At the GFN1-xTB (tight binding) level, ZrS (P4/nmm) shows a unit cell volume of 79.96 Å³ and a number of atoms in the cell of 4.

At the r2SCAN+rVV10 level, Br$_4$La$_{10}$Ru$_5$ (C2/m, monoclinic) shows a conventional cell volume (Z = 2) of 1151 Å³ and a volume per atom of 30.30 Å³.

According to DFT (LDA), Ti2C (Fd-3m) has a volume of the conventional unit cell of 612.2 Å³ and a number of atoms in the cell of 48.

According to DFT (r2SCAN), pyrochlore NbO$_3$Tl has a unit cell volume (80 atoms) of 1214 Å³ and a volume per atom of 15.18 Å³.